Calculated properties

compound & space group & theory & R(450 nm) [%] & R(550 nm) [%] & R(633 nm) [%] & R(650 nm) [%] \\
\hline
tetragonal Zr₂MoRu₅B₂ & P4/mbm, No. 127 & r²SCAN & 57 & 57 & 58 & 59 \\
orthorhombic Y₃ScP₄ & Cmmm, No. 65 & r²SCAN & 36 & 37 & 38 & 38 \\
tetragonal Ta₄ZnB & P4/mcc, No. 124 & r²SCAN & 52 & 54 & 55 & 55 \\
tetragonal Ta₃Ru₂Rh & P4/mmm, No. 123 & r²SCAN & 54 & 54 & 53 & 53 \\
tetragonal La₂YPt₄Ge₃ & P4̄m2, No. 115 & r²SCAN & 47 & 39 & 43 & 44 \\
tetragonal Y₄Ni₄Bi₃Sb₅ & P4̄m2, No. 115 & r²SCAN & 52 & 49 & 48 & 50 \\
monoclinic Y₄GaTeSe₂ & P2/m, No. 10 & r²SCAN+rVV10 & 28 & 33 & 38 & 38 \\
cubic LiRhZnSn & F4̄3m, No. 216 & r²SCAN & 43 & 41 & 37 & 40 \\
tetragonal In₅Se & P4/mmm, No. 123 & r²SCAN & 78 & 78 & 80 & 81 \\
Ta2NbMo & F-43m & r²SCAN & 53 & 55 & 53 & 54 \\
CeZnGa & P63/mmc & r²SCAN & 38 & 54 & 54 & 54 \\
orthorhombic SrAu₅Si₂ & Immm, No. 71 & r²SCAN & 44 & 57 & 61 & 61 \\
orthorhombic CaAuGa₄ & Cmcm, No. 63 & r²SCAN & 66 & 69 & 69 & 69 \\
tetragonal Zr₂RhPt₃Si₄ & P4̄m2, No. 115 & r²SCAN & 52 & 52 & 52 & 51 \\
La3Pt2In3 & P-62m & r²SCAN & 43 & 51 & 60 & 62 \\
orthorhombic Mg₅PdAg₂ & Pbam, No. 55 & r²SCAN & 73 & 79 & 82 & 82 \\